Simulation summary

crystal & symmetry & system & theory & remark & result \\
\hline
dirubidium disulfide & #189 & - & r2SCAN and r2SCAN+rVV10 & - & maximum polar LO phonon wavenumber 192 cm-1 \\
BaSr3O8 & Pmm2 & +3.38% shear strain between [001] and [100] & DD-r2SCANH & - & spectral reflectance at 589 nm 4.965 %; RI at 589 nm 1.573; optical extinction coefficient at a wavelength of 589 nm 0.000; RI at 193 nm 1.755; optical extinction coefficient at a wavelength of 193 nm 0.006 \\
SrSn(PO$_{4}$)$_{2}$ & #15 & Sn on the Sr site (SnSr) & r2SCAN with HSE06 band edges & further charges may be stable & 300 K emission peak width (FWHM) for capture of a CBM electron by the +1 charge state 0.74 eV \\
MgPdPtAu & Pmmm & - & r²SCAN & - & N(E$_{F}$) 0.51 per eV per atom \\
C$_{19}$H$_{15}$NO$_{4}$ & #2 & - & r2SCAN+rVV10 & - & calculated lowest direct bandgap 2.87 eV \\
C$_{16}$H$_{4}$F$_{10}$N$_{4}$ & #2 & - & r2SCAN+rVV10 & - & single-crystal elastic constant C45 1.8 GPa; single-crystal elastic constant C46 0.3 GPa; single-crystal elastic constant C56 2.7 GPa \\
C$_{12}$H$_{16}$F$_{4}$O$_{4}$ & #2 & - & r2SCAN+rVV10 & - & single-crystal elastic constant C24 1.2 GPa; single-crystal elastic constant C25 -0.1 GPa; single-crystal elastic constant C26 -3.4 GPa; single-crystal elastic constant C34 3.4 GPa; single-crystal elastic constant C35 5.0 GPa; single-crystal elastic constant C36 1.9 GPa \\
La$_{2}$Ir$_{3}$CuSn$_{4}$ & #115 & - & r²SCAN & - & optical reflectivity R at 450 nm 42 %; optical reflectivity R at 550 nm 46 %; optical reflectivity R at 633 nm 51 %; optical reflectivity R at 650 nm 52 % \\
calcium diamide & #14 & - & r²SCAN & - & bulk modulus B 37 GPa \\
CaPd$_{2}$Pt & #166 & - & r²SCAN & - & resistivity–mean free path product along the worst axis 22.2 ×10⁻¹⁶ Ω m² \\
Sr$_{4}$SnO$_{6}$ & #167 & at 600 K & r²SCAN & - & heat-carrier mean free path (median) 9.9 nm; median group velocity v$_{g}$ of the heat carriers 2.8 km/s; thermal-conductivity-weighted median phonon lifetime 2.9 ps \\
MnFeS2 & P-4m2 & - & r2SCAN+rVV10 & - & layer thickness z$_{max}$ − z$_{min}$ from atomic coordinates 2.55 Å; lattice strain on going from bulk to free-standing monolayer -1.7 %; centre-to-centre layer separation in the crystal 4.77 Å; minimum interlayer atom–atom distance 3.64 Å \\